Computed values

When LaAg2Al2 [I4/mmm] (-1.5% biaxial strain in the (110) plane) is calculated with PBEsol, the lowest zone-centre optic mode frequency (negative when imaginary) is 49.22 cm-1.

When GeCu2O4 [C2/c] is calculated with MACE-MPA-0+D3(BJ) (machine-learned potential), the lowest zone-centre optic mode frequency (negative when imaginary) is 102.2 cm-1.

We ran PBEsol on Ti3Mo3Ge2Si [P-62m] and found that its lowest zone-centre optic mode frequency (negative when imaginary) is 128.6 cm-1.

When CaInVF6 [P312] is calculated with HSEsol, the lowest zone-centre optic mode frequency (negative when imaginary) is 51.58 cm-1.

We ran r2SCAN+D3(BJ) on CBrN [P4/nmm] and found that its lowest zone-centre optic mode frequency (negative when imaginary) is 61.19 cm-1.

When alpha-CF4 [C2/c] (at 2 GPa) is calculated with rVV10, the lowest zone-centre optic mode frequency (negative when imaginary) is 60.92 cm-1.

We ran PBEsol on CaRhSi [P4/nmm] and found that its lowest zone-centre optic mode frequency (negative when imaginary) is 163.2 cm-1, its phonon-limited basal-plane resistivity at 300 K is 18.00 μΩ cm, its phonon-induced electrical resistivity in the c direction at 300 K is 18.11 μΩ cm, its electron-phonon coupling constant λ is 0.236 and its electronic mean free path at T = 300 K is 9.774 nm.

When Ca2Sn3O8 [C2/m] ([010] axis strained by +2%, remaining dimensions unchanged) is calculated with PBEsol, the lowest zone-centre optic mode frequency (negative when imaginary) is 116.6 cm-1, the ⟨ε∞⟩ is 3.787 and the long-wavelength index of refraction (isotropic average) is 1.946.

We ran PBEsol on YSeF (yttrium fluoroselenide) [P6_3mc] and found that its lowest zone-centre optic mode frequency (negative when imaginary) is 44.07 cm-1, its ⟨ε∞⟩ is 5.283, its long-wavelength index of refraction (isotropic average) is 2.299 and its Δn (ne − no) is 0.078.

When MnRhPtIn [F-43m] is calculated with HSE06, the lowest zone-centre optic mode frequency (negative when imaginary) is 133.1 cm-1.

We ran LDA on NiAgIn4 [P4/mmm] and found that its lowest zone-centre optic mode frequency (negative when imaginary) is 78.12 cm-1.

When HgB2C8N8 [P-3m1] is calculated with r2SCAN+D3(BJ), the lowest zone-centre optic mode frequency (negative when imaginary) is 16.51 cm-1.

When BaEu4Y [P4/mmm] is calculated with HSE06 (remark: doubtful: it relaxed to a cell whose proportions differ from the given one's by over 8%), the lowest zone-centre optic mode frequency (negative when imaginary) is 29.34 cm-1.

We ran PET-OMat-S (machine-learned potential) on CsMgSbBr6 [P312] and found that its lowest zone-centre optic mode frequency (negative when imaginary) is 29.61 cm-1.

When ordered In0.8Ga0.2P0.6Sb0.4 [R3m] is calculated with r2SCAN, the lowest zone-centre optic mode frequency (negative when imaginary) is 29.13 cm-1.

When TaNi5 [P-62m] (-1.5% uniaxial strain along [0001]) is calculated with MACE-MPA-0 (machine-learned potential), the lowest zone-centre optic mode frequency (negative when imaginary) is 128.4 cm-1.